Computed values

| Compound | Space group | Case | Theory | Remark | Result |
|---|---|---|---|---|---|
| BaAlBSnO6 | R3 | - | r²SCAN | - | mean electronic relative permittivity 3.111; long-wavelength refractive index (mean over directions) 1.764; birefringence (extraordinary less ordinary index) -0.088 |
| (221) ScMo surface | No. 221 | - | r²SCAN | perhaps lowered by a distortion | surface energy 0.9 J/m² |
| (112) AgPtTeO6 surface | No. 15 | 2 O termination above 2 O and PtTe | r²SCAN | - | work function 6.6 eV |
| BaCuRuO5 | P42/mmc | - | r²SCAN | - | density 5.26 g/cm³; energy above competing phases 92 meV/atom; cohesive energy 4.78 eV/atom |
| RbVO(SO4)2 | P212121 | - | r²SCAN | - | field gradient Vzz (Rb) 3.80 ×10²¹ V/m²; field gradient's asymmetry (Rb) 0.42; quadrupole coupling size (Rb) 12.3 MHz; highest NQR line (Rb) 6.31 MHz; field gradient Vzz (V) -2.78 ×10²¹ V/m²; field gradient's asymmetry (V) 0.94 |
| Y3InN2 | No. 194 | - | r²SCAN | - | elastic constant (C11) 209 GPa; elastic constant (C12) 63.9 GPa; elastic constant (C13) 53.8 GPa; elastic constant (C33) 205 GPa; elastic constant (C44) 64.3 GPa |
| RbHoO2 (0001)/KAuO2 (011) | - | - | r2SCAN+rVV10 | - | work of separation 0.28 J/m²; shortest distance across 3.16 Å; interface dipole -2.20 eV |
| ScTi5Rh6 | No. 65 | - | r²SCAN | - | energy of formation -0.8 eV per atom |
| Sc3CuAg2 | No. 123 | - | r²SCAN | - | permittivity at 633 nm (ε1) -2.5; permittivity at 633 nm (ε2) 7.0 |
| Ag7NiF12 | No. 148 | - | r2SCAN+U | - | net moment 0.2 μB per atom |
| Cd4MnS4Se | No. 82 | FM ordering | mBJ | - | net moment 0.5 μB per atom |
| K2CaI2Br2 | Immm | - | r2SCAN+rVV10 | - | energy above hull 50 meV/atom; cohesive energy 3.33 eV/atom; density 3.48 g/cm³; formation energy with spin-orbit coupling -1.902 eV/atom |
| C14H16CdN2O6S | C2/c | - | r2SCAN+rVV10 | - | field gradient Vzz (N) -6.46 ×10²¹ V/m²; field gradient's asymmetry (N) 0.11; quadrupole coupling size (N) 3.19 MHz; highest NQR line (N) 2.48 MHz; field gradient Vzz (Cd) -9.86 ×10²¹ V/m²; field gradient's asymmetry (Cd) 0.90 |
| MnAt2O6 | P21 | - | r2SCAN+U | - | calculated least direct gap 1.98 eV; calculated band gap with spin-orbit coupling 0.94 eV |
| La3Sn4 | No. 63 | - | r²SCAN | - | volume 31 Å³ per atom |
| KVO2(SO4) | No. 19 | - | r²SCAN | - | mean Bader charge (K) 0.91 e; mean Bader charge (V) 2.31 e; mean Bader charge (S) 4.05 e; mean Bader charge (O) -1.21 e |
| MoTe2 on MoSSe | - | - | r2SCAN+rVV10 | - | binding energy 17.32 meV/Å²; spacing 3.743 Å; interface dipole -0.016 eV |
| CaAl2Si2-type BaCd2As2 | No. 164 | - | r2SCAN+rVV10 | - | isochoric specific heat at 298 K 0.237 J/(g K) |
| Ba3U4N9 | No. 166 | - | r²SCAN | - | volume 17 Å³ per atom |
| BaPbSn2O6 | No. 25 | ε_biax = -4.5% in the (010) plane, all other strains zero | r²SCAN | - | mean electron mass 0.30 electron masses |
| CoPd5Cu4 | No. 123 | - | r²SCAN | - | volume 13 Å³ per atom |
| ordered TiTa1.5Nb0.5 | No. 11 | - | r²SCAN | - | electrons per atom (filled shells, Ti 3d) 2.8; band centre from the Fermi level (filled shells, Ti 3d) -1.23 eV; electrons per atom (filled shells, Ta 5d) 4.1; band centre from the Fermi level (filled shells, Ta 5d) -1.67 eV; electrons per atom (filled shells, Nb 4d) 4.4; band centre from the Fermi level (filled shells, Nb 4d) -1.61 eV |
| Mg3Ti4GeO12 | No. 148 | - | r²SCAN | - | bulk modulus 59 GPa |
| Al8P7As | Amm2 | neutral Al vacancy (site 5 of 6), 32-atom cell | r²SCAN | doubtful: the cell, or its vacuum, may be too small for this result | mean outward shift of the defect site's first shell of neighbours 0.397 Å; largest shift of a host atom 0.847 Å |
| ScSn | Cmcm | - | HISS | - | volume 23 Å³ per atom |
| AgCu2SiSe4 | No. 121 | - | r²SCAN | - | mean Bader charge (Ag) 0.36 e; mean Bader charge (Cu) 0.48 e; mean Bader charge (Si) 2.10 e; mean Bader charge (Se) -0.85 e |
| Fm-3m Rh(110) on R-3m RbNdSe2(0001) | - | - | r2SCAN+rVV10 | this method failed a lab check: work of separation | work of separation 0.36 J/m² |
| C6H6CuN8O4 | P21/c | (001) surface, ending in N (out of ON2) over N, CH, ON (out of ON2) and N, from the bulk band edges | HSE | - | surface electron affinity 4.1 eV |
| (001) Mg4Pt3Au surface | No. 123 | Au termination above Mg | r²SCAN | - | work function 4.7 eV |
| Cu6MnTaSe8 | No. 216 | - | r2SCAN shifted to the HSE06 gap | - | direct absorption at 589 nm 8.3 per μm; efficiency of an ideal solar cell 0.5 μm thick by direct absorption 15.9 % |
| Y3RhPt2GaSn2 | Amm2 | - | r²SCAN | - | states at the Fermi level per eV per atom of its element (Y 4d) 0.54; states at the Fermi level per eV per atom of its element (Rh 4d) 0.37; states at the Fermi level per eV per atom of its element (Pt 5d) 0.16; states at the Fermi level per eV per atom of its element (Ga 4s) 0.017; states at the Fermi level per eV per atom of its element (Ga 4p) 0.46; states at the Fermi level per eV per atom of its element (Sn 5s) 0.015 |
| (110) AcOH surface | No. 216 | 4.1 Å thick layer | r²SCAN | - | surface energy 0.7 J/m² |